r2SCAN meta-GGA run on Ir₂MnHf (#47) finished: avg. Bader charge (Hf) = 1.80 e, avg. Bader charge (Mn) = 0.89 e, avg. Bader charge (Ir) = -1.35 e
r2SCAN meta-GGA run on La3RhPd2InSn2 (Amm2) finished: avg. Bader charge (La) = 1.44 e, avg. Bader charge (Rh) = -1.10 e, avg. Bader charge (Pd) = -1.23 e, avg. Bader charge (In) = -0.15 e, avg. Bader charge (Sn) = -0.29 e
r²SCAN+rVV10 run on La₃GeN (#127) finished: avg. Bader charge (La) = 1.27 e, avg. Bader charge (Ge) = -1.99 e, avg. Bader charge (N) = -1.83 e
r2SCAN meta-GGA run on Ga2AsS4 (P4/nnc) finished: avg. Bader charge (Ga) = 1.31 e, avg. Bader charge (As) = 0.68 e, avg. Bader charge (S) = -0.83 e
r2SCAN meta-GGA run on PtScGe (#189) finished: avg. Bader charge (Sc) = 1.67 e, avg. Bader charge (Pt) = -1.61 e, avg. Bader charge (Ge) = -0.06 e
r2SCAN meta-GGA run on GaBi₆O₁₂ (#148) finished: avg. Bader charge (Bi) = 2.06 e, avg. Bader charge (Ga) = 2.01 e, avg. Bader charge (O) = -1.20 e
r²SCAN+U run on InFeF₆ (#148) finished: avg. Bader charge (Fe) = 2.19 e, avg. Bader charge (In) = 2.25 e, avg. Bader charge (F) = -0.74 e
r2SCAN meta-GGA run on NiV₃P₂ (#6) finished: avg. Bader charge (V) = 0.97 e, avg. Bader charge (Ni) = -0.14 e, avg. Bader charge (P) = -1.38 e
r²SCAN+rVV10 run on SbTeAt (#12) finished: avg. Bader charge (Sb) = 0.65 e, avg. Bader charge (Te) = -0.29 e, avg. Bader charge (At) = -0.36 e
r2SCAN meta-GGA run on Ti₂PbNaO₆ (#15) finished: avg. Bader charge (Na) = 0.90 e, avg. Bader charge (Pb) = 1.78 e, avg. Bader charge (Ti) = 2.24 e, avg. Bader charge (O) = -1.19 e
r²SCAN+U+rVV10 run on Al2TiBr8 (Pnnm) finished: avg. Bader charge (Al) = 2.36 e, avg. Bader charge (Ti) = 1.47 e, avg. Bader charge (Br) = -0.77 e
r²SCAN+rVV10 run on C₂₀H₈Cl₂N₄O₄ (#14) finished: avg. Bader charge (C) = 0.46 e, avg. Bader charge (H) = 0.13 e, avg. Bader charge (O) = -1.19 e, avg. Bader charge (N) = -1.28 e, avg. Bader charge (Cl) = -0.23 e
r²SCAN+U run on Tc₂NiCsO₈ (#2) finished: avg. Bader charge (Cs) = 0.92 e, avg. Bader charge (Ni) = 1.42 e, avg. Bader charge (Tc) = 2.50 e, avg. Bader charge (O) = -0.92 e
r2SCAN meta-GGA run on AlIrNiZr (#216) finished: avg. Bader charge (Zr) = 1.67 e, avg. Bader charge (Ni) = -0.62 e, avg. Bader charge (Ir) = -2.75 e, avg. Bader charge (Al) = 1.69 e
r²SCAN+rVV10 run on C₁₆H₁₀HgN₄S₄ (#5) finished: avg. Bader charge (Hg) = 0.66 e, avg. Bader charge (C) = 0.15 e, avg. Bader charge (N) = -1.29 e, avg. Bader charge (H) = 0.07 e, avg. Bader charge (S) = 0.38 e
r2SCAN meta-GGA run on Pt₈FeV₂ (#12) finished: avg. Bader charge (V) = 1.38 e, avg. Bader charge (Fe) = 0.98 e, avg. Bader charge (Pt) = -0.47 e
r²SCAN+rVV10 run on C₉H₁₅NO₂ (#1) finished: avg. Bader charge (C) = 0.32 e, avg. Bader charge (H) = 0.06 e, avg. Bader charge (O) = -1.24 e, avg. Bader charge (N) = -1.33 e
r2SCAN meta-GGA run on YbNiSn (Pnma) finished: avg. Bader charge (Yb) = 1.36 e, avg. Bader charge (Ni) = -0.80 e, avg. Bader charge (Sn) = -0.56 e
r²SCAN+rVV10 run on Rb2Co3Se4 (Fmmm) finished: avg. Bader charge (Rb) = 0.79 e, avg. Bader charge (Co) = 0.41 e, avg. Bader charge (Se) = -0.70 e
r²SCAN+rVV10 run on K3La2ScS6 (C2/m) finished: avg. Bader charge (K) = 0.80 e, avg. Bader charge (La) = 1.91 e, avg. Bader charge (Sc) = 1.91 e, avg. Bader charge (S) = -1.36 e
r2SCAN meta-GGA run on CoVHf (#74) finished: avg. Bader charge (Hf) = 1.26 e, avg. Bader charge (V) = 0.17 e, avg. Bader charge (Co) = -1.43 e
r²SCAN+U+rVV10 run on Ti₂NaCs₃Cl₉ (#12) finished: avg. Bader charge (Cs) = 0.87 e, avg. Bader charge (Na) = 0.88 e, avg. Bader charge (Ti) = 1.76 e, avg. Bader charge (Cl) = -0.78 e
r2SCAN meta-GGA run on CoMn₃Nb₂ (#166) finished: avg. Bader charge (Nb) = 0.73 e, avg. Bader charge (Mn) = -0.21 e, avg. Bader charge (Co) = -0.85 e
r²SCAN+U run on Mo₂Ba₅O₁₀ (#9) finished: avg. Bader charge (Ba) = 1.57 e, avg. Bader charge (Mo) = 2.56 e, avg. Bader charge (O) = -1.29 e
r²SCAN+rVV10 run on C₁₈H₁₅IO (#4) finished: avg. Bader charge (C) = 0.01 e, avg. Bader charge (H) = 0.06 e, avg. Bader charge (O) = -1.06 e, avg. Bader charge (I) = 0.04 e
r²SCAN+rVV10 run on C₁₈H₁₇N₃ (#2) finished: avg. Bader charge (C) = 0.17 e, avg. Bader charge (H) = 0.05 e, avg. Bader charge (N) = -1.27 e
r²SCAN+rVV10 run on Pd4SnSb12 (Im-3) finished: avg. Bader charge (Pd) = -0.50 e, avg. Bader charge (Sn) = 0.28 e, avg. Bader charge (Sb) = 0.14 e
r2SCAN meta-GGA run on CaMg3Pd4 (P4/mmm) finished: avg. Bader charge (Ca) = 1.30 e, avg. Bader charge (Mg) = 1.56 e, avg. Bader charge (Pd) = -1.50 e
r2SCAN meta-GGA run on Ca2Cu3Ga6 (P-62m) finished: avg. Bader charge (Ca) = 1.41 e, avg. Bader charge (Cu) = -0.61 e, avg. Bader charge (Ga) = -0.16 e
r²SCAN+U run on Rb2VO(P2O7) (P212121) finished: avg. Bader charge (Rb) = 0.90 e, avg. Bader charge (V) = 2.15 e, avg. Bader charge (P) = 3.86 e, avg. Bader charge (O) = -1.46 e
r2SCAN meta-GGA run on Re₃Tm₂Si₅ (#128) finished: avg. Bader charge (Tm) = 1.63 e, avg. Bader charge (Re) = -0.86 e, avg. Bader charge (Si) = -0.14 e
r2SCAN meta-GGA run on Rh₅ZrHf₄ (#123) finished: avg. Bader charge (Hf) = 1.62 e, avg. Bader charge (Zr) = 1.49 e, avg. Bader charge (Rh) = -1.60 e